## monoclinic Cs₂BeGeTe₄ (Cc, #9)
Boltzmann equation in r2SCAN+rVV10 results
share of the lattice thermal conductivity that is tunnelling between modes at 300 K by the Boltzmann equation in r2SCAN: 25.98 %
ratio of the best direction's lattice thermal conductivity to the worst's at 300 K by the Boltzmann equation in r2SCAN: 2.58
lattice thermal conductivity in its worst direction at 300 K by the Boltzmann equation in r2SCAN: 0.24 W/(m K)
mean width of the phonons, as a share of their frequency, at 300 K by the Boltzmann equation in r2SCAN: 2.74 %
mean lattice thermal conductivity in r2SCAN with dispersion forces at 300 K: 0.49 W/(m K)

## hexagonal TiPtGa (P6₃/mmc, #194)
r2SCAN meta-GGA results
net magnetic moment: 0.00 μB/atom

## junction between In₀.₂₅Al₀.₆₈₇₅Ga₀.₀₆₂₅As and InP on InP(001)
HSE06+SOC results
electron barrier from the first layer into the second: -0.480 eV
hole barrier from the first layer into the second: 0.165 eV
calculated first layer's gap: 1.699 eV
calculated second layer's gap: 1.384 eV

## orthorhombic HfFeP(101) surface (Pnma, #62)
r2SCAN meta-GGA results
work function: 3.57 eV

## a-Si₀.₅Al₀.₃₄P₀.₁₆O₁.₉₁
r2SCAN+rVV10 results
remark: a learned potential made the glass
density: 2.445 g/cm³
Young's modulus: 74.885 GPa
mean coordination of the cations: 4.088
mean bond length: 1.659 Å
formation energy: -2.910 eV/atom

## tetragonal VPd₂Ni (P4/mmm, #123), with the lattice vectors of VPd₂Au
DFT (PBEsol) results
remark: without LO-TO splitting
highest zone-center phonon frequency: 215 cm-1

## monoclinic YTiIrO₆ (C2/c, #15)
r2SCAN meta-GGA results
mean Bader charge (Y): 2.34 e
mean Bader charge (Ti): 2.33 e
mean Bader charge (Ir): 2.06 e
mean Bader charge (O): -1.12 e

## monoclinic CuMgP₄O₁₂ (C2/c, #15), T = 300 K
r2SCAN meta-GGA results
lattice thermal conductivity in 100 nm grains: 1.8 W/(m K)
isochoric heat capacity: 2.25 MJ/(m³ K)